With HSE, we obtain for germanium arsenide [Pbam] (temperature: 300) a lattice thermal conductivity in its best direction at 300 K by the Boltzmann equation in HSE06 of 35.52 W/(m K), a mean lattice thermal conductivity with one isotope of each element at 300 K by the Boltzmann equation in HSE06 of 17.05 W/(m K), a share of the heat-carrying phonons' scattering that is by four-phonon collisions at 300 K by the Boltzmann equation in HSE06 of 8.6 %, a free path beyond which half of the heat is carried at 300 K by the Boltzmann equation in HSE06 of 178.3 nm, a lattice thermal conductivity along a at 300 K by the Boltzmann equation in HSE06 of 4.48 W/(m K) and a lattice thermal conductivity along b at 300 K by the Boltzmann equation in HSE06 of 8.66 W/(m K). With HSE, we obtain for SrMg5O6 [C2/m] (temperature: 300) a lattice thermal conductivity in its best direction at 300 K by the Boltzmann equation in HSE06 of 4.15 W/(m K), a mean lattice thermal conductivity with one isotope of each element at 300 K by the Boltzmann equation in HSE06 of 3.41 W/(m K), a share of the heat-carrying phonons' scattering that is by four-phonon collisions at 300 K by the Boltzmann equation in HSE06 of 14.8 %, a free path beyond which half of the heat is carried at 300 K by the Boltzmann equation in HSE06 of 12.6 nm, a lattice thermal conductivity along a at 300 K by the Boltzmann equation in HSE06 of 3.46 W/(m K) and a lattice thermal conductivity along b at 300 K by the Boltzmann equation in HSE06 of 2.59 W/(m K).